Calculated properties

Rb2NaTlBr4 [P2/m] by r²SCAN+rVV10 → energy above hull 38 meV/atom, cohesive energy 3.03 eV/atom, density 4.20 g/cm³, formation energy with spin-orbit coupling -1.620 eV/atom